V(110) on Zr-ended Zr2SnC(0001) (211 MAX structure); r2SCAN+rVV10; interfacial work of separation 4.29 J/m²; W_adh (upper limit 2 × metal surface energy) 4.29 J/m²; equilibrium wetting angle θeq 62.1 degrees; interfacial distance 2.60 Å
NiGe(011)/BeO(101̄0); r2SCAN+rVV10 (remark: this method failed a lab check: work of separation); interfacial work of separation 0.504 J/m²
I4/mmm WSi2(001) on R-3m LaCuO2(01-12); r2SCAN+rVV10 (remark: this method failed a lab check: work of separation); interfacial work of separation 2.06 J/m²
RuAl(110) on OsO2(101) (rutile structure); r2SCAN+rVV10 (remark: this method failed its lab check); interfacial work of separation 2.88 J/m²; W_adh (upper limit 2 × metal surface energy) 2.88 J/m²; equilibrium wetting angle θeq 86 degrees
CdZnTe₂(112) [zincblende (110)]/ZnSnSb₂(110), lattice match 2; r2SCAN+rVV10; interfacial work of separation 0.98 J/m²; shortest cross-interface distance d_min 2.61 Å; interface dipole 0.02 eV
Ni₂Si(100)/Nb₂B₃(010); r2SCAN+rVV10; interfacial work of separation 4.86 J/m²; shortest film–substrate distance 2.16 Å; ΔΦ (Ni₂Si relative to Nb₂B₃) 0.40 eV
CdSnP₂(101)/TiO₂(110) [P4₂/mnm]; r2SCAN+rVV10; interfacial work of separation 0.58 J/m²; shortest film–substrate distance 2.29 Å; interface dipole -0.41 eV
I4/mcm SrS2(001) on C2/m Ga2O3(100); r2SCAN+rVV10; interfacial work of separation 0.439 J/m²; shortest film–substrate distance 2.73 Å; interface dipole -0.713 eV
In₆S₇(001)/Bi₂Te₃(0001); r2SCAN+rVV10; interfacial work of separation 0.224 J/m²; shortest film–substrate distance 3.44 Å; interface dipole 0.141 eV
LaSn₃(100)/WN(0001); r2SCAN+rVV10; interfacial work of separation 3.62 J/m²; shortest film–substrate distance 2.72 Å; ΔΦ (LaSn₃ relative to WN) -0.82 eV
Cu(110)/InGaAs₂(100) [zincblende (110)]; r2SCAN+rVV10 (remark: this method failed a lab check: work of separation); interfacial work of separation 1.73 J/m²
Al-terminated Ti₂AlC(0001) (211 MAX structure)/Ga(010) interface; r2SCAN+rVV10 (remark: this method failed its lab check); interfacial work of separation 1.94 J/m²; W_adh (upper limit 2 × metal surface energy) 1.94 J/m²; equilibrium wetting angle θeq 62 degrees